With BLYP, we obtain for orthorhombic NaO in Immm a unit-cell volume (8 atoms) of 113.0 Å³.
Calculations on monoclinic Ti3Ni2Si3Ge in Cm with r2SCAN yield a cell volume of 248.1 Å³ and a number of atoms in the cell of 18.
Calculations on rhombohedral Cd4Zn3S6Se in R3m with r2SCAN yield a unit-cell volume (hexagonal axes, 42 atoms) of 977.8 Å³.
Calculations on ScNb4GaSi3 in P-1 with r2SCAN yield a unit cell volume of 296.8 Å³, a number of atoms in the cell of 18 and a volume per atom of 16.49 Å³.
With r²SCAN+rVV10, we obtain for hexagonal SnTaTe2 in P63/mmc a volume of the conventional unit cell of 223.8 Å³, a number of formula units Z of 2 and a volume per atom of 27.97 Å³.
Calculations on AgMg2InTe4 in Pmn21 with r2SCAN yield a unit cell volume of 544.2 Å³ and a number of formula units Z of 2.
With r2SCAN, we obtain for tetragonal Ti6InGa2 in P42/mnm a cell volume (Z = 2) of 307.6 Å³ and a volume per atom of 17.09 Å³.
With r2SCAN, we obtain for trigonal RaMgPH in P3m1 a unit cell volume (4 atoms) of 91.64 Å³.
Calculations on hexagonal CsHfCl3 in P63/mmc with LDA yield a cell volume V (Z = 2) of 253.4 Å³.
Calculations on Tl2HgBr4 in Fd-3m with r²SCAN+rVV10 yield a unit-cell volume of 2090 Å³ and a number of formula units Z of 8.
Calculations on cubic LiPrPb6 in Fm-3m with r2SCAN yield a unit cell volume (Z = 4) of 931.2 Å³ and a volume per atom of 29.10 Å³.
Calculations on Pb5S2Se3 in Immm with HSE06 yield a unit-cell volume (20 atoms) of 565.1 Å³.
With PBE0, we obtain for triclinic SbAsN2O2 in P1 a unit-cell volume of 106.2 Å³ and a number of atoms in the cell of 6.
With PBEsol, we obtain for hexagonal Zr6FeSb2 in P-62m a unit cell volume (9 atoms) of 185.0 Å³.
Calculations on orthorhombic In2BiSbO8 in Immm with LDA yield a unit cell volume (Z = 2) of 303.6 Å³.
Calculations on ScGa2Al2N5 in R3m with HSE12 yield a cell volume V (hexagonal axes) of 344.9 Å³ and a number of formula units Z of 3.